Calculated properties

Within r2SCAN, SrIrSi (space group P4/nmm) is found to have a magnetic moment of 0.00 μB/formula unit.
Nb2TaVO8 (space group Cmm2) was studied in PBE (remark: not the ground state), where its net magnetic moment equals 3.24 μB/formula unit.
LiRh6Be3Si (space group P-6m2) was studied in r2SCAN (remark: the magnetic order is undecided), where its magnetic moment equals 0.00 μB/formula unit.
Within r2SCAN+rVV10, C20H10CoN12 (space group P-1) is found to have a total magnetic moment of 0.00 μB per formula unit.